Calculated properties

| formula | symmetry | functional | energy above hull [meV/atom] | cohesive energy [eV/atom] | states at Fermi level [per eV per atom] | unenhanced Sommerfeld coefficient [mJ/(mol K²)] | density [g/cm³] | formation energy with spin-orbit coupling [eV/atom] |
|---|---|---|---|---|---|---|---|---|
| tetragonal Pt9Ga2Sn | P4/mmm | DFT (r2SCAN) | 8 | 5.45 | 0.51 | 14.4 | 18.12 | -0.411 |
| Yb2OS2 | P21/c | DFT (r2SCAN) | 55 | 5.09 | 0.37 | 4.35 | 7.61 | -2.569 |